When trigonal Ag2F8Mn [P-3m1, trigonal] is calculated with r2SCAN+U, the unit cell volume (11 atoms) is 147.8 Å³. We ran MACE-MPA-0 (machine-learned potential) on cubic samarium mononitride [Fm-3m, cubic] and found that its cell volume V (Z = 4) is 130.4 Å³. When CsCl-type titanium aluminide is calculated with GGA-PBE, the unit cell volume (Z = 1) is 32.58 Å³. We ran GGA-PBEsol on rhombohedral CdO2Zn [R3m, rhombohedral] and found that its unit cell volume (hexagonal axes) is 330.7 Å³ and its number of atoms in the cell is 24.